Simulation summary

Formula; Space group; Theory; Remark; Result
VCu3P2; P21; r²SCAN; the magnetic order is undecided; net magnetic moment per f.u. 0.27 μB
EuSn2; P-3m1; HSE06; "doubtful: it relaxed to a cell whose proportions differ from the given one's by over 8%; another spin order may be lower"; total magnetic moment 7.03 μB/formula unit
Nb2Ru7Co; P3m1; HSE06; another spin order may be lower; magnetic moment 2.32 μB per formula unit
sarcopside-type Ni3(PO4)2; -; r²SCAN+U; the magnetic order is undecided; net moment 2.00 μB/formula unit
MnNi2Al; P4/mmm; LDA; -; magnetic moment per formula unit 4.05 μB
PbFCl-type BaClF; -; r²SCAN0; -; total magnetic moment 0.00 μB/formula unit
BaMn2Sb2; I4/mmm; r²SCAN; -; total magnetic moment 0.00 μB per formula unit
Mn3Ir5; Cmmm; r²SCAN; -; magnetic moment per formula unit 2.05 μB
Li3GdAs2; P-3m1; HSE06; other calculations of this phase find no net moment; total magnetic moment per formula unit 7.00 μB
CrRuIrGa; F-43m; PBEsol+SOC; not the ground state; total spin moment 2.04 μB per formula unit
Al5GeP4; I-4; GGA-PBEsol; -; total magnetic moment 0.00 μB/formula unit
Be2SnO4; R-3; r²SCAN; -; total magnetic moment 0.00 μB per formula unit
Li2FeOSe; I4/mmm; r²SCAN; -; total magnetic moment per formula unit 0.00 μB
La2ZnO4; Pnma; r²SCAN; -; net magnetic moment 0.00 μB per formula unit
NiFe3N; Pm-3m; optB88-vdW; -; net magnetic moment 7.76 μB per formula unit
Cs2TeBr2F4; I4/mmm; r²SCAN; -; magnetic moment 0.00 μB per formula unit